Formula	Space group	Method	Result
In2PSb	P3m1	PET-OMat-S+D3(BJ) (machine-learned potential)	unit cell volume 120.9 Å³; number of formula units Z 1
B₂NSb	#156	r2SCAN+SOC	conventional cell volume 48.27 Å³; number of atoms in the cell 4; volume per atom 12.07 Å³
PbHgSeTe	Cm	HISS	cell volume V (Z = 4) 524.0 Å³
In₂Al₂As₃Sb	#38	r²SCAN	unit cell volume (16 atoms) 433.6 Å³
Sc4Ge2C	I4/mmm	r²SCAN	unit-cell volume 265.7 Å³; number of atoms in the cell 14
RbAlBr4	Pnma	r2SCAN+rVV10	unit cell volume 831.8 Å³; number of atoms in the cell 24; volume per atom 34.66 Å³
LiScRhPt	F-43m	WC	unit cell volume 234.8 Å³; number of atoms in the cell 16
BaCu2(AsO4)2	P-1	r²SCAN	cell volume 192.3 Å³; number of formula units Z 1; volume per atom 14.79 Å³
Co2NiPd2Pt5Cu6	P1	PET-OMat-S (machine-learned potential)	unit cell volume (Z = 1) 214.2 Å³
Sr2PdGe2O7	C2/c	r²SCAN	volume of the unit cell 692.2 Å³; number of formula units Z 4
Cs₆LaSc(AsO₄)₄	#10	r²SCAN	unit cell volume (Z = 1) 534.0 Å³
Ga₅AlSb₄As₂	#1	PET-OMat-S (machine-learned potential)	volume of the unit cell (Z = 1) 334.4 Å³
MnFe₃	#123	MACE-MPA-0 (machine-learned potential)	unit cell volume 45.61 Å³; number of formula units Z 1
β-GaS	-	PBE+D3(BJ)	volume of the conventional unit cell 174.1 Å³; number of atoms in the cell 8
Sb₂TeO₆	#68	r²SCAN	cell volume V 487.7 Å³; number of atoms in the cell 36
Co₃Si₅	#63	r²SCAN	volume of the conventional unit cell (64 atoms) 763.5 Å³